Computed values

We ran r2SCAN+rVV10 on K₄SrP₂S₈ [Ibam] and found that its energy above the convex hull is 0.0 meV per atom, its cohesive energy is 3.77 eV per atom and its ρ is 2.43 g/cm3.

When Al₂₈.₆B₁₄.₁O₄₃.₅N₁₃.₇ glass is calculated with r2SCAN+rVV10 (remark: a learned potential made the glass), the c_v (harmonic, 100 K) is 0.237 J g⁻¹ K⁻¹, the c_v (harmonic, 150 K) is 0.410 J g⁻¹ K⁻¹, the c_v (harmonic, 200 K) is 0.565 J g⁻¹ K⁻¹, the c_v (harmonic, 250 K) is 0.698 J g⁻¹ K⁻¹, the c_v (harmonic, 300 K) is 0.808 J g⁻¹ K⁻¹ and the c_v (harmonic, 400 K) is 0.970 J g⁻¹ K⁻¹.

When BaAg₂Cl₆ [Immm] is calculated with r2SCAN+rVV10, the principal component of the electric field gradient at the silver site is -5.03 ×10²¹ V/m², the asymmetry parameter of the electric field gradient at Ag is 0.86, the principal component of the electric field gradient at the barium site is -4.37 ×10²¹ V/m², the asymmetry parameter of the electric field gradient at Ba is 0.28, the Ba quadrupolar coupling magnitude is 24.9 MHz and the highest nuclear quadrupole resonance frequency of barium is 12.6 MHz.

We ran r2SCAN on K3Zn2SnF9 [P-3m1] and found that its energy above the convex hull is 78 meV per atom, its cohesive energy is 3.83 eV per atom, its ρ is 3.88 g/cm3 and its formation energy E_f calculated with spin–orbit coupling (SOC) is -2.714 eV per atom.

When In₂GaAsSb₂ [I4̄m2] is calculated with PET-MAD-S 1.6 (machine-learned potential), the G_H is 24.34 GPa, the VRH-averaged elastic modulus E is 62.47 GPa, the elastic constant C11 is 83.64 GPa, the elastic constant C12 is 21.33 GPa, the elastic constant C13 is 37.87 GPa and the elastic constant C33 is 70.79 GPa.

We ran r2SCAN on ZnSe [I4̄3m] and found that its median of the energy distribution of optical transitions is 5.812 eV.

When Hf₂₈.₃Zr₅O₆₆.₇ glass is calculated with r2SCAN+rVV10 (remark: a learned potential made the glass; this method failed its lab check; its conductivities tend to be low), the AF thermal conductivity at 600 K is 1.05 W/(m·K).

When Zr₆Ti₁₂O [R3̄m] is calculated with r2SCAN+DMFT at 600 K with a fixed double counting, the magnetic-ion contribution to the states at the poorer edge of the DMFT gap (0 if there is no gap or a wide band sets it) is 0.00 %.

When C15b HfNi₅ is calculated with r2SCAN, the degree of cancellation of the positive thermal expansivity contribution by negative-γ phonon modes at room temperature (r2SCAN meta-GGA) is 0.00 % and the orientationally averaged coefficient of linear thermal expansion α_L at room temperature from fully quasiharmonic r²SCAN calculations is 10.9 10⁻⁶/K.

When GaAs/Si0.03125Ge0.84375Sn0.125 on Ge(110) is calculated with HSE06 with spin–orbit coupling (remark: this method failed a lab check: barrier for electrons), the conduction band lineup (Si₀.₀₃₁₂₅Ge₀.₈₄₃₇₅Sn₀.₁₂₅ measured from GaAs) is -0.167 eV.

When NbNiB₂ [Pnma] is calculated with r2SCAN, the ħω_p (intraband, unscreened) is 2.99 eV, the minimum principal-axis bare plasma energy ħω_p,min is 1.99 eV, the lowest plasmon energy is 22.99 eV, the solar absorptance at zero transmittance is 44 %, the T_lum (film thickness 10 nm) is 23 % and the spectral width of the hyperbolic regime is 0.00 eV.

When BaInGa2Sn [Imm2] is calculated with r2SCAN, the L* (CIELAB colour) is 82, the CIELAB a* is 0.00, the b* (CIELAB color) is -3 and the chroma C* is 3.

When CsInSn₂F₈ [P1̄] is calculated with r2SCAN, the energy separation between the two highest valence bands is 0.11 eV.

We ran PBEsol on Ca₃AlGa₂Si₂NbO₁₄ [C2] (-0.5% axial strain in the [100] direction) (remark: without LO-TO splitting) and found that its highest-frequency Γ mode without LO–TO splitting is 974 cm⁻¹.

We ran r2SCAN on Y₃Ir₄P₄ [Immm] and found that its n(Y 4d) per atom summed over filled states is 2.1, its occupied Y 4d band centre relative to E_F is -3.31 eV, its n(Ir 5d) per atom summed over filled states is 8.0, its occupied Ir 5d band centre relative to E_F is -3.58 eV, its n(P 3p) per atom summed over filled states is 3.6 and its occupied P 3p band centre relative to E_F is -5.19 eV.

We ran r2SCAN with HSE06 band edges on N on the O site in tetragonal garnet CaGeO₃ (Wyckoff position 16f (0.14, 0.47, 0.56)) (remark: further charges may be stable) and found that its zero-phonon line for electron capture in charge state 0 is 2.32 eV, its relaxation energy for electron capture in charge state 0 is 1.20 eV, its mean energy of the phonons coupled to electron capture by a center of charge 0 is 60 meV, its lower limit on the Huang–Rhys factor for electron capture by a center of charge 0 is 20.1, its classical energy barrier to non-radiative electron capture by the defect in charge state 0 is 0.26 eV and its E_em (radiative e⁻ capture, initial charge 0) is 1.13 eV.

We ran r2SCAN on CaMgMo₂N₆ [P1] ((010) plane strained biaxially by -2%) and found that its effective mass of electrons is 0.85 mₑ.

When Cu₃Ti₃NbO₁₂ [R3̄] is calculated with r2SCAN, the copper 3d density of states at the Fermi energy per eV per copper atom is 0.33, the titanium 3d density of states at the Fermi energy per eV per titanium atom is 0.10, the niobium 4d density of states at the Fermi energy per eV per niobium atom is 0.087 and the oxygen 2p density of states at the Fermi energy per eV per oxygen atom is 0.12.

When MnSn₂ [I4/mcm] is calculated with PBEsol, the near-Fermi-level density of states (DOS, window half-width ≈ 0.4 eV) is 0.616 states/eV per atom, the DOS spin polarization near E_F is -25.16 % and the largest single-site spin moment (m_max) is 2.259 Bohr magnetons. Measurements on it find an ordered moment of 2.33 μB (tetragonal, for Mn, 4.2 K).

We ran r2SCAN with HSE06 band edges on a Cu vacancy in CuGePS [R3m] (at the allowed chemical potentials that minimize its formation energy) and found that its formation energy for E_F in the middle of the band gap is 0.54 eV.

We ran r2SCAN on the Mg₄Ag₃ (001) surface [I4/mmm] (terminated by Mg over Ag) and found that its surface energy is 0.77 J m⁻².

We ran r2SCAN on V₆CrSi [Amm2] and found that its electronic density of states at the Fermi level N(E_F) is 0.89 per eV per atom.

When Ga4AlBN6 [R3] (at 4 GPa) is calculated with HSE06, the volumetric strain is -1.741 %.

When the (101) surface of K2NiF4-type Ca2GeO4 [I4/mmm] is calculated with r2SCAN, the surface energy is 1.25 J m⁻².